First-principles data

Compound; Symmetry; Functional; Result
YAgSSe; R3m; DFT-LDA; unit cell volume (hexagonal axes, Z = 3) 253.7 Å³
AlCu; P-1; GGA-PBEsol; "unit-cell volume 137.6 Å³; number of formula units Z 5; volume per atom 13.76 Å³"
ZnSr2O2I2; C2/m; AM05; "volume of the unit cell 336.8 Å³; number of formula units Z 2; volume per atom 24.06 Å³"
Ag2SrGeO4; I222; r2SCAN meta-GGA; "conventional cell volume 234.7 Å³; number of formula units Z 2; volume per atom 14.67 Å³"